Calculations on CrFe5Al4 intermetallic [P4/mmm, #123] with DFT-r2SCAN yield an E above hull of 144 meV per atom, an E_coh per atom of 4.20 eV atom⁻¹, an electronic DOS g(EF) of 0.48 per eV per atom, a bare electronic specific heat coefficient γ of 11.4 mJ/(mol K²) and a theoretical density of 5.95 g cm⁻³.

With DFT-r2SCAN, we obtain for Ba4RhSn intermetallic [C2/c, #15] an E above hull of 61 meV per atom, an E_coh per atom of 3.24 eV atom⁻¹, an electronic DOS g(EF) of 0.37 per eV per atom, a bare electronic specific heat coefficient γ of 5.28 mJ/(mol K²), a theoretical density of 5.29 g cm⁻³ and an energy of formation including the spin-orbit interaction of -0.436 eV atom⁻¹.

With DFT-r2SCAN, we obtain for platinum(II) sulfide (PtS) [P42/mmc, #131] a lowest ω_opt(Γ) (< 0 if imaginary) of 108.0 cm^-1, a mean linear expansion coefficient α at 300 K of 4.003 ppm/°C, a linear thermal expansivity normal to the c-axis at 300 K of 3.423 ppm/°C, a linear expansion coefficient α∥c at 300 K of 5.165 ppm/°C, a Grüneisen γ(300 K) of 0.851 and a Cp at 300 K of 43.32 J/(mol K). In the lab, it shows a heat capacity of 10.37 cal/(mol K) (298 K).

With DFT-r2SCAN, we obtain for yttrium molybdenum manganese silicide (YMoMnSi2) [I-4m2, #119] an E above hull of 47 meV per atom, an E_coh per atom of 5.05 eV atom⁻¹, an electronic DOS g(EF) of 0.52 per eV per atom, a bare electronic specific heat coefficient γ of 6.10 mJ/(mol K²) and a theoretical density of 5.74 g cm⁻³.